Task: estimate the HSE result for Cs2AuI (space group R3m).
Answer: calculated band gap 3.44 eV

Q: What does HSE give for orthorhombic ordered Cs₀.₇₅K₀.₂₅S (space group Immm)?
A: The calculated band gap is 2.43 eV.

Q: What does r²SCAN give for hexagonal Rh₂Mg (space group P6₃/mmc)?
A: The calculated band gap is 0.00 eV.

Q: What does DD-PBE0 give for monoclinic RbC₂O₂ (space group C2/m)?
A: The calculated band gap is 6.08 eV.

Q: What does HSE give for tetragonal NaFrTe (space group P4/nmm)?
A: The calculated band gap is 2.48 eV.

Q: What does HSE03 give for monoclinic NbTa₃As₄S₄ (space group Pm)?
A: The calculated band gap is 0.00 eV.

Q: What does HSE give for trigonal RhCdTeO₆ (space group P3̄1c)?
A: The calculated band gap is 1.62 eV.

Task: estimate the r²SCAN result for trigonal GaMnVC (space group P3̄m1).
Answer: calculated band gap 0.00 eV